First-principles data

[r2SCAN, harmonic] rhombohedral Cd2Cu4Zn (R-3, #148), element: Zn: lowest optical phonon at Γ (negative if imaginary) by r2SCAN = 38 cm⁻¹, highest phonon at Γ without the LO shift by r2SCAN = 303 cm⁻¹, lowest phonon among the waves that double the cell (negative if imaginary) by r2SCAN = 35 cm⁻¹, most imaginary phonon (negative, or 0 if there is none) by r2SCAN = 0 cm⁻¹, top of the phonon spectrum by r2SCAN = 303 cm⁻¹, mean phonon frequency by r2SCAN = 133 cm⁻¹